Computed values

r²SCAN run on rhombohedral Al1 C1 O1 Sc1 (space group R-3m, no. 166) finished: unit cell volume (hexagonal axes, 24 atoms) = 278.9 Å³
HSE06 run on monoclinic Hf1 P6 Sc3 Zr2 (space group C2/m, no. 12) finished: conventional cell volume (24 atoms) = 438.4 Å³